Crystal & Space group & Case & Method & Result \\
\hline
K3NpO4(OH)2·2H2O & P21/c, #14 & - & DFT (r2SCAN) & hole mass (at 6° from [10−1]) 4.3 m_e; hole mass (along b) 6.3 m_e; hole mass (at 5° from [101]) 11 m_e \\
Hf7ZrO16 & P1 & at 600 K & DFT (r2SCAN) & frequency below which heat is carried (50%) 64 cm-1; frequency below which heat is carried (90%) 313 cm-1 \\
Ag3PtY4 & Pmm2, #25 & - & DFT (r2SCAN) & mean Bader charge (Y) 1.63 e; mean Bader charge (Pt) -2.08 e; mean Bader charge (Ag) -1.49 e \\
Ca2Na4SiAs4 & Cc, #9 & - & r2SCAN+rVV10 & mean Bader charge (Na) 0.81 e; mean Bader charge (Ca) 1.41 e; mean Bader charge (Si) 1.06 e; mean Bader charge (As) -1.78 e \\